Al2MnNi3 (space group P-3m1, trigonal) was studied in r2SCAN meta-GGA, where its plasma frequency equals 3.72 eV, its Fermi-surface rms average of v_F equals 3.27 ×10⁵ m/s, its electrical resistivity times electron MFP equals 12.8 ×10⁻¹⁶ Ω m², its lowest plasma frequency ω_p equals 3.16 eV, its maximum Drude plasma frequency equals 3.97 eV and its ρλ along the most favorable axis equals 11.3 ×10⁻¹⁶ Ω m².
C2MgSc4Te (space group P-6m2, hexagonal) was studied in r2SCAN meta-GGA, where its plasma frequency equals 2.58 eV, its Fermi-surface rms average of v_F equals 3.91 ×10⁵ m/s, its electrical resistivity times electron MFP equals 34.0 ×10⁻¹⁶ Ω m², its lowest plasma frequency ω_p equals 0.41 eV, its maximum Drude plasma frequency equals 3.15 eV and its ρλ along the most favorable axis equals 23.1 ×10⁻¹⁶ Ω m².
Ag2Ca3Zn4 (space group C2/m, monoclinic) was studied in r2SCAN meta-GGA, where its plasma frequency equals 4.51 eV, its Fermi-surface rms average of v_F equals 5.78 ×10⁵ m/s, its electrical resistivity times electron MFP equals 15.5 ×10⁻¹⁶ Ω m², its lowest plasma frequency ω_p equals 3.01 eV, its maximum Drude plasma frequency equals 5.25 eV and its ρλ along the most favorable axis equals 11.9 ×10⁻¹⁶ Ω m².
Within r2SCAN meta-GGA, Ag6Al2Mg (space group P4_2/mnm, tetragonal) is found to have a plasma frequency of 6.77 eV, a Fermi-surface rms average of v_F of 10.6 ×10⁵ m/s, an electrical resistivity times electron MFP of 12.0 ×10⁻¹⁶ Ω m², a lowest plasma frequency ω_p of 6.62 eV, a maximum Drude plasma frequency of 7.06 eV and a ρλ along the most favorable axis of 11.1 ×10⁻¹⁶ Ω m².
Within r2SCAN meta-GGA, Y2Rh3IrSi4 (space group P-4m2) is found to have a plasma frequency of 3.73 eV, a Fermi-surface rms average of v_F of 4.49 ×10⁵ m/s, an electrical resistivity times electron MFP of 19.1 ×10⁻¹⁶ Ω m², a lowest plasma frequency ω_p of 3.59 eV, a maximum Drude plasma frequency of 3.98 eV and a ρλ along the most favorable axis of 17.1 ×10⁻¹⁶ Ω m².
AlAu4MgZn2 (space group R-3m, rhombohedral) was studied in r2SCAN meta-GGA, where its plasma frequency equals 8.47 eV, its Fermi-surface rms average of v_F equals 13.7 ×10⁵ m/s, its electrical resistivity times electron MFP equals 9.69 ×10⁻¹⁶ Ω m², its lowest plasma frequency ω_p equals 8.08 eV, its maximum Drude plasma frequency equals 8.66 eV and its ρλ along the most favorable axis equals 9.26 ×10⁻¹⁶ Ω m².
Within r2SCAN meta-GGA, Au3Ba2BiSn4 (space group P-4m2, tetragonal) is found to have a plasma frequency of 3.27 eV, a Fermi-surface rms average of v_F of 6.23 ×10⁵ m/s, an electrical resistivity times electron MFP of 31.0 ×10⁻¹⁶ Ω m², a lowest plasma frequency ω_p of 1.70 eV, a maximum Drude plasma frequency of 3.82 eV and a ρλ along the most favorable axis of 23.2 ×10⁻¹⁶ Ω m².
Ac2BiNiO6 (space group C2/m, monoclinic) was studied in r²SCAN+U, where its plasma frequency equals 1.11 eV, its Fermi-surface rms average of v_F equals 2.25 ×10⁵ m/s, its electrical resistivity times electron MFP equals 107 ×10⁻¹⁶ Ω m², its lowest plasma frequency ω_p equals 0.99 eV, its maximum Drude plasma frequency equals 1.21 eV and its ρλ along the most favorable axis equals 94.1 ×10⁻¹⁶ Ω m².
Within r2SCAN meta-GGA, Pd6VW (space group P-6m2, hexagonal) is found to have a plasma frequency of 3.77 eV, a Fermi-surface rms average of v_F of 4.06 ×10⁵ m/s, an electrical resistivity times electron MFP of 15.4 ×10⁻¹⁶ Ω m², a lowest plasma frequency ω_p of 2.17 eV, a maximum Drude plasma frequency of 4.36 eV and a ρλ along the most favorable axis of 11.5 ×10⁻¹⁶ Ω m².
Within r2SCAN meta-GGA, Li3Pb (space group Fm-3m, cubic) is found to have a plasma frequency of 5.91 eV, a Fermi-surface rms average of v_F of 8.91 ×10⁵ m/s and an electrical resistivity times electron MFP of 12.7 ×10⁻¹⁶ Ω m².
Within r2SCAN meta-GGA, Ag2Ba8Ge (space group Cm, monoclinic) is found to have a plasma frequency of 1.01 eV, a Fermi-surface rms average of v_F of 1.63 ×10⁵ m/s, an electrical resistivity times electron MFP of 83.7 ×10⁻¹⁶ Ω m², a lowest plasma frequency ω_p of 0.87 eV, a maximum Drude plasma frequency of 1.17 eV and a ρλ along the most favorable axis of 65.5 ×10⁻¹⁶ Ω m².
IrRhSnZr (space group F-43m, cubic) was studied in r2SCAN meta-GGA, where its plasma frequency equals 1.51 eV, its Fermi-surface rms average of v_F equals 2.13 ×10⁵ m/s and its electrical resistivity times electron MFP equals 58.4 ×10⁻¹⁶ Ω m².